BaPbZn2F8 (space group I-4) was studied in r²SCAN+SOC, where its r2SCAN gap with SOC equals 5.09 eV.

C9H13NOS2 (space group P21/m) was studied in r²SCAN+SOC, where its r2SCAN gap with SOC equals 2.96 eV.

C16H10Fe4O12S4 (space group P-1) was studied in r²SCAN+SOC, where its r2SCAN gap with SOC equals 2.42 eV.